Computed values

| compound | symmetry | observed | functional | remark | result |
|---|---|---|---|---|---|
| Na3VO3Se | R3c | - | r²SCAN | - | distance to the convex hull 0.0 meV atom⁻¹; cohesive energy (E_coh) 4.44 eV per atom; density 3.09 g/cm³ |
| Li₈TaO₆ | #2 | - | r²SCAN | - | distance to the convex hull 91 meV atom⁻¹; cohesive energy (E_coh) 4.69 eV per atom; density 4.27 g/cm³; formation energy E_f calculated with spin–orbit coupling (SOC) -2.186 eV per atom |
| K2NpBr4Cl2 | C2/m | - | r2SCAN+U | - | distance to the convex hull 16 meV atom⁻¹; density 3.77 g/cm³ |
| KNp(SO₄)₂ | #2 | - | r²SCAN | - | distance to the convex hull 0.0 meV atom⁻¹; cohesive energy (E_coh) 5.02 eV per atom; density 4.88 g/cm³; formation energy E_f calculated with spin–orbit coupling (SOC) -2.173 eV per atom |
| BaSrPb₂Br₈ | #47 | - | r2SCAN+rVV10 | - | distance to the convex hull 41 meV atom⁻¹; cohesive energy (E_coh) 3.59 eV per atom; density 5.22 g/cm³; formation energy E_f calculated with spin–orbit coupling (SOC) -1.680 eV per atom |
| Rb₄Th₂(P₂Se₆)₃ | #2 | - | r2SCAN+rVV10 | - | distance to the convex hull 0.0 meV atom⁻¹; cohesive energy (E_coh) 3.77 eV per atom; density 4.64 g/cm³; formation energy E_f calculated with spin–orbit coupling (SOC) -0.899 eV per atom |
| SrBi6O4(PO4)4 | P-1 | - | r²SCAN | - | distance to the convex hull 0.0 meV atom⁻¹; cohesive energy (E_coh) 4.87 eV per atom; density 6.96 g/cm³; formation energy E_f calculated with spin–orbit coupling (SOC) -2.005 eV per atom |
| K₂Pd₃US₆ | #69 | - | r²SCAN | - | distance to the convex hull 0.0 meV atom⁻¹; cohesive energy (E_coh) 4.23 eV per atom; density 4.72 g/cm³ |
| Ta2FePtSn2 | I-42d | - | r²SCAN | - | distance to the convex hull 9 meV atom⁻¹; cohesive energy (E_coh) 5.77 eV per atom; density 12.52 g/cm³; formation energy E_f calculated with spin–orbit coupling (SOC) -0.311 eV per atom |
| Rb₃P₁₁ | #60 | - | r2SCAN+rVV10 | - | distance to the convex hull 0.0 meV atom⁻¹; cohesive energy (E_coh) 3.34 eV per atom; density 2.46 g/cm³ |
| HgGaSCl | #156 | - | r2SCAN+rVV10 | - | distance to the convex hull 57 meV atom⁻¹; cohesive energy (E_coh) 2.80 eV per atom; density 5.50 g/cm³; formation energy E_f calculated with spin–orbit coupling (SOC) -0.742 eV per atom |
| C₃₀H₂₅BBr₃N₆Tl | #146 | - | r2SCAN+rVV10 | - | distance to the convex hull 272 meV atom⁻¹; cohesive energy (E_coh) 5.04 eV per atom; density 2.10 g/cm³; formation energy E_f calculated with spin–orbit coupling (SOC) -0.011 eV per atom |
| CsLuZnTe2Se | Cmcm | - | r2SCAN+rVV10 | - | distance to the convex hull 9 meV atom⁻¹; cohesive energy (E_coh) 3.83 eV per atom; density 6.10 g/cm³; formation energy E_f calculated with spin–orbit coupling (SOC) -1.366 eV per atom |
| K₃Cu(CN)₄ | #161 | density = 2.03 g/cm³ | r²SCAN | - | distance to the convex hull 44 meV atom⁻¹; cohesive energy (E_coh) 5.00 eV per atom; density 2.07 g/cm³ |
| RbMg2In2Cl7 | C2/m | - | r2SCAN+rVV10 | - | distance to the convex hull 26 meV atom⁻¹; cohesive energy (E_coh) 3.41 eV per atom; density 3.24 g/cm³ |
| C14H26N2O12Zn | P-1 | - | r2SCAN+rVV10 | - | distance to the convex hull 115 meV atom⁻¹; cohesive energy (E_coh) 4.52 eV per atom; density 1.68 g/cm³ |
| Cs4La3CeS8 | R-3m | - | r2SCAN+rVV10 | - | distance to the convex hull 2 meV atom⁻¹; cohesive energy (E_coh) 4.97 eV per atom; density 4.35 g/cm³ |
| green phase BaHo₂CuO₅ | - | - | r²SCAN | 4f levels left out | distance to the convex hull 0.0 meV atom⁻¹; density 8.37 g/cm³; total magnetic moment μ_tot excluding 4f electrons 0.00 μB per formula unit |
| Ba₂AgSi₃ | #70 | - | r²SCAN | - | distance to the convex hull 0.0 meV atom⁻¹; cohesive energy (E_coh) 4.01 eV per atom; density 4.85 g/cm³ |
| gamma-Si₃N₄ | - | density = 4 g/cm³ (γ); Si3N4 (hexagonal): cohesive energy = 5.93 eV per atom (atomization energy from thermochemical data at 298 K) | r²SCAN | - | distance to the convex hull 161 meV atom⁻¹; cohesive energy (E_coh) 5.86 eV per atom; density 4.03 g/cm³ |
| Li2PbPuBr8 | P-1 | - | r2SCAN+U | - | distance to the convex hull 33 meV atom⁻¹; density 4.64 g/cm³ |
| Li₂AgSbS₄ | #82 | - | r²SCAN | - | distance to the convex hull 10 meV atom⁻¹; cohesive energy (E_coh) 3.27 eV per atom; density 3.40 g/cm³; formation energy E_f calculated with spin–orbit coupling (SOC) -0.714 eV per atom |
| BaCu2P2Se6 | P-1 | - | r2SCAN+rVV10 | - | distance to the convex hull 107 meV atom⁻¹; cohesive energy (E_coh) 3.62 eV per atom; density 4.69 g/cm³ |
| Na2UTiO6 | R3 | - | r²SCAN | - | distance to the convex hull 27 meV atom⁻¹; cohesive energy (E_coh) 5.89 eV per atom; density 5.31 g/cm³; formation energy E_f calculated with spin–orbit coupling (SOC) -2.978 eV per atom |